r²SCAN gives W11V5 in P4/mmm, tetragonal (remark: metallic, and in good metals electrons carry most of the heat) a B/G of 2.46, a longitudinal speed of sound of 5.28 km s⁻¹, a shear sound velocity of 2.71 km s⁻¹, a Debye velocity of 3.03 km s⁻¹, a Debye temperature θD of 366 K and a minimum lattice thermal conductivity κ_min of 0.98 W m-1 K-1.

r²SCAN predicts that Ir5Ce in P6/mmm, hexagonal (remark: metallic, and in good metals electrons carry most of the heat) has a B/G of 2.40, a longitudinal speed of sound of 4.74 km s⁻¹, a shear sound velocity of 2.45 km s⁻¹, a Debye velocity of 2.75 km s⁻¹, a Debye temperature θD of 316 K and a minimum lattice thermal conductivity κ_min of 0.80 W m-1 K-1.

r²SCAN predicts that Ga3Pt4ZrCa2 in P-4m2, tetragonal (remark: metallic, and in good metals electrons carry most of the heat) has a B/G of 3.46, a longitudinal speed of sound of 4.05 km s⁻¹, a shear sound velocity of 1.85 km s⁻¹, a Debye velocity of 2.08 km s⁻¹, a Debye temperature θD of 231 K and a minimum lattice thermal conductivity κ_min of 0.60 W m-1 K-1.

r²SCAN predicts that GaPtRuSc in F-43m, cubic (remark: metallic, and in good metals electrons carry most of the heat) has a B/G of 2.09, a longitudinal speed of sound of 5.23 km s⁻¹, a shear sound velocity of 2.82 km s⁻¹, a Debye velocity of 3.15 km s⁻¹, a Debye temperature θD of 379 K and a minimum lattice thermal conductivity κ_min of 0.99 W m-1 K-1.